| compound | symmetry | method | result |
|---|---|---|---|
| SrMgAu2Sn | I-4m2 | PBEsol | lowest optical phonon frequency at Γ (imaginary shown as negative) 53.77 cm^-1 |
| Cu2SnSiAs4 | I-4 | r²SCAN | density of states at the Fermi level 0.50 per eV per atom |